Task: estimate the r2SCAN result for Ti6Ge5 in Ibam, #72.
Answer: resistivity at 300 K (a) 240 μΩ cm, resistivity at 300 K (b) 510 μΩ cm and resistivity at 300 K (c) 89 μΩ cm